DFT results

formula  symmetry  case  theory  remark  result
Al$_{9}$Pd$_{2}$Mg  I4$_{1}$/amd  -  r²SCAN  -  states at the Fermi level 0.25 per eV per atom
Hf$_{3}$Te$_{2}$(001) grown on Ag$_{2}$BaS$_{2}$(0001)  -  -  r²SCAN+rVV10  -  shortest distance across 2.90 Å; interface dipole -0.512 eV
YSc3O6  Ia-3  at 600 K  r²SCAN  -  median free path (heat carriers) 28 nm; median speed (heat carriers) 3.9 km/s; median lifetime (heat carriers) 5.4 ps
Mo$_{3}$Ti  Immm  -  EAM (force field)  without LO-TO splitting  top optical phonon 305 cm⁻¹
ordered HgSe$_{0.75}$S$_{0.25}$  P3$_{2}$21  -  r²SCAN  -  density 8.13 g/cm³; energy above competing phases 4 meV/atom; cohesive energy 1.80 eV/atom
olivine-type SnMg$_{2}$S$_{4}$  -  Sn$_{\mathrm{S}}$, Wyckoff 8d, x = 0.17, y = 0.5, z = 0.24  HSE06  -  transition level above valence band (+1/0) 2.08 eV; transition level below conduction band (+1/0) 1.16 eV
VGeSb  P4/nmm  (100) facet, film 7.2 angstroms in thickness  PBEsol  -  mean distance to the nearest neighbour 2.607 Å; distance between the film's outermost nuclei 5.559 Å; shortest distance between two atoms 2.500 Å
MoSi2-type Zr2Pd  I4/mmm  -  r²SCAN  -  absorption of a small sphere in water (400 to 700 nm) 14 μm²/μm³; absorption of a small sphere in water (700 to 1350 nm) 3.8 μm²/μm³
AlVO$_{4}$ (aluminium vanadate)  C2/m  vanadium on the Al site  HSE06  further charges may be stable  transition level above valence band (+2/+1) 2.04 eV; transition level below conduction band (+2/+1) 1.83 eV; transition level above valence band (+1/0) 2.20 eV; transition level below conduction band (+1/0) 1.67 eV; transition level above valence band (0/-1) 3.07 eV; transition level below conduction band (0/-1) 0.80 eV
Ir$_{5}$CoV$_{6}$  C2/m  -  r²SCAN  -  field gradient Vzz (Co) -1.81 ×10²¹ V/m²; field gradient's asymmetry (Co) 0.66; quadrupole coupling size (Co) 18.4 MHz; highest NQR line (Co) 3.76 MHz
Rh$_{5}$Pd$_{3}$Mo  Imm2  -  AM05  doubtful: it includes the strain energy of another functional's geometry  energy of formation -0.07 eV per atom
kesterite SnZnAg$_{2}$Te$_{4}$  -  (001)-plane biaxial strain: +2.25%, cell clamped out of plane  GW (G0W0 from HSE06)  -  calculated smallest direct gap 0.890 eV
Pb3HgS4  P4/mmm  -  HSE06  -  lowest optical phonon at the zone centre (negative if imaginary) -65.17 cm⁻¹
K2VCl3F  Immm  S substituting for Cl (next to 1 V), 1 in 15  PBEsol  not the ground state  calculated gap between filled and empty levels 0.000 eV
In$_{2}$CuAsS$_{2}$  I$\bar{4}$m2  (100) facet, film 8.1 angstroms in thickness  r²SCAN+D3(BJ)  -  surface ionization energy 4.81 eV
ordered LaP$_{0.8}$As$_{0.2}$  -  thin (001)-oriented layer, ~11 Å slab cut parallel to the {110} planes of the cubic parent structure  vdW-DF3-opt2  -  density of states within about 0.2 eV of the Fermi level 0.336 states/eV per atom